DFT results

Formula  Symmetry  System  Functional  Result
Ni3PtO2(BO3)2  C2/m  at 300 K  r²SCAN+U  third- to second-order force ratio F3/F2 in percent at classical thermal displacements 13; 4ph percentage of the scattering rate of heat-carrying modes 4; percentage of κ_lat carried by phonon coherences 1
FeCoNiAl  F-43m, no. 216  -  PBEsol+DMFT  maximum long-time d-shell magnetic moment in the paramagnetic phase 2.455 μ_B; largest instantaneous d-shell magnetic moment 2.683 μ_B
silicon monoselenide (SiSe)  P2_1/c, no. 14  -  r2SCAN meta-GGA  G-modulus 15 GPa; Young's modulus E 35 GPa
NbS2Cl2  C2/m, no. 12  -  optB86b-vdW  E_f -1.2 eV per atom
barium gallate (BaGa2O4)  P6_3, no. 173  -  r2SCAN meta-GGA  2p orbital population per O atom (occupied states) 5.1; DOS-weighted average of E − E_VBM over occupied O 2p states -1.53 eV
P63/mmc Os(0001) on Pnma Co2Si(001)  -  -  r²SCAN+rVV10  interfacial work of separation 4.86 J/m2; shortest film–substrate distance 2.38 angstrom; work function of the film minus that of the substrate 0.642 eV
Nb2PdC  R-3m  -  r2SCAN meta-GGA  E_f -0.5 eV per atom
HfMn2Ni9  P4/mmm, no. 123  +0.75% strain applied along the [100] axis  r2SCAN meta-GGA  cell volume per atom 12 A^3/atom
Gd(SeO3)Cl  Pnma  -  r2SCAN meta-GGA  rms displacement of Gd along the a axis at 298 K 0.108 angstrom; b-axis RMS displacement of Gd at 298 K 0.084 angstrom; Gd c-axis RMS displacement at 298 K 0.088 angstrom; rms displacement of Se along the a axis at 298 K 0.104 angstrom; b-axis RMS displacement of Se at 298 K 0.102 angstrom; Se c-axis RMS displacement at 298 K 0.104 angstrom
ordered In0.75Al0.25P(1 0 0)  P-43m, no. 215  top layer a half-occupied layer of In, then 2 P, from the bulk band edges  r2SCAN meta-GGA  surface electron affinity (EA) 3.4 eV
CaMn2GeN4  I-42m, no. 121  -  r2SCAN meta-GGA  cell volume per atom 12 A^3/atom
Sr2MgH6  P-3, no. 147  -  HSE06 hybrid DFT  computed smallest valence-to-conduction band separation at the same k-point 4.17 eV
Li2CoCrO4  P2/m  -  r²SCAN+U  cell volume per atom 8 A^3/atom
In2Al2N3As  Pmm2, no. 25  -  r2SCAN meta-GGA  cell volume per atom 15 A^3/atom
Ba5CAs2  Pnma  -  r2SCAN meta-GGA  D_calc 5.28 g/cc; ΔE vs. competing phases 175 meV per atom; cohesive energy per atom 3.64 eV per atom
Ca3Sn2N2  P2_1/m, no. 11  -  r2SCAN meta-GGA  Ca 3d PDOS at EF (states/eV/Ca atom) 0.098; Sn 5s PDOS at EF (states/eV/Sn atom) 0.016; Sn 5p PDOS at EF (states/eV/Sn atom) 0.34; N 2p PDOS at EF (states/eV/N atom) 0.069